Simulation summary

HfZr14Ti (Amm2) / DFT (r2SCAN) / density of electronic states at εF 1.13 per eV per atom
Al₁₁Ba (I4₁/amd) / DFT (r2SCAN) / density of electronic states at εF 0.44 per eV per atom
ZnFe₂MnC (P4/mmm) / DFT (r2SCAN) / density of electronic states at εF 0.50 per eV per atom
RhCu2Sn4 (R-3m) / DFT (r2SCAN) / density of electronic states at εF 0.37 per eV per atom
La8Bi3As3 (C2) / r2SCAN+rVV10 / density of electronic states at εF 0.80 per eV per atom
Cu₆Ba₂P₃ (P-62m) / DFT (r2SCAN) / density of electronic states at εF 0.13 per eV per atom
Au₃Y (Fm-3m) / DFT (r2SCAN) / density of electronic states at εF 0.45 per eV per atom
PtNi₂ (Immm) / DFT (r2SCAN) / density of electronic states at εF 1.12 per eV per atom
ZnCuIrTi (F-43m) / DFT (r2SCAN) / density of electronic states at εF 0.60 per eV per atom
LaOs4Sb12 (Im-3) / DFT (r2SCAN) / density of electronic states at εF 0.58 per eV per atom
Sc8Ni2Ag (C2/m) / DFT (r2SCAN) / density of electronic states at εF 0.78 per eV per atom
SnY₆Sb₂Te₃ (C2/m) / r2SCAN+rVV10 / density of electronic states at εF 0.32 per eV per atom
AlIrCoY₂ (Imm2) / DFT (r2SCAN) / density of electronic states at εF 0.58 per eV per atom
Y2Ni5Si4 (Fmmm) / DFT (r2SCAN) / density of electronic states at εF 0.62 per eV per atom
Cu6ZnSn (P-6m2) / DFT (r2SCAN) / density of electronic states at εF 0.31 per eV per atom
Zn₃Au₅ (P4/mmm) / DFT (r2SCAN) / density of electronic states at εF 0.23 per eV per atom
Y₆AsP₂Te₃ (C2/m) / r2SCAN+rVV10 / density of electronic states at εF 0.38 per eV per atom
CeRh2P2 (P4/nmm) / DFT (r2SCAN) / density of electronic states at εF 0.59 per eV per atom
SnPtMgLi (F-43m) / DFT (r2SCAN) / density of electronic states at εF 0.26 per eV per atom
BaSr2LaIn4 (R-3m) / DFT (r2SCAN) / density of electronic states at εF 0.68 per eV per atom
InCuY (Pmma) / DFT (r2SCAN) / density of electronic states at εF 0.49 per eV per atom
BiSn₃Pt₄Sr₂ (P-4m2) / DFT (r2SCAN) / density of electronic states at εF 0.45 per eV per atom
La₃SrAs₄ (P2/c) / r2SCAN+rVV10 / density of electronic states at εF 0.76 per eV per atom
Y₃C₂ (R-3c) / DFT (r2SCAN) / density of electronic states at εF 0.40 per eV per atom
Ca2MgCu4Si3 (P-4m2) / DFT (r2SCAN) / density of electronic states at εF 0.38 per eV per atom
Co₂Sc₃Si₂ (Pbcm) / DFT (r2SCAN) / density of electronic states at εF 0.66 per eV per atom
PdRhBa₂Ge (P4/nmm) / DFT (r2SCAN) / density of electronic states at εF 0.37 per eV per atom
Ta3NbW (C2/m) / DFT (r2SCAN) / density of electronic states at εF 1.07 per eV per atom
AlMoV₆ (Amm2) / DFT (r2SCAN) / density of electronic states at εF 1.16 per eV per atom
MnCu4Al (Cmmm) / DFT (r2SCAN) / density of electronic states at εF 0.26 per eV per atom
CoPt3 (Cmmm) / DFT (r2SCAN) / density of electronic states at εF 0.66 per eV per atom
Y3Rh2Al9 (Immm) / DFT (r2SCAN) / density of electronic states at εF 0.28 per eV per atom